{"compound": "IrRb4O4", "space_group": "I4/m", "method": "r²SCAN", "spacing between the uppermost valence band and the next one of like spin [eV]": 0.59}
{"compound": "V4NaO10", "space_group": "P-1", "method": "r2SCAN+U", "spacing between the uppermost valence band and the next one of like spin [eV]": 0.00}
{"compound": "ZnMnF4", "space_group": "Pnc2", "method": "r2SCAN+U", "spacing between the uppermost valence band and the next one of like spin [eV]": 0.01}
{"compound": "PuRb3Cl6", "space_group": "P2_1/c", "method": "r2SCAN+rVV10", "spacing between the uppermost valence band and the next one of like spin [eV]": 0.00, "energy offset to the valence-band maximum of the other spin channel [eV]": 2.65}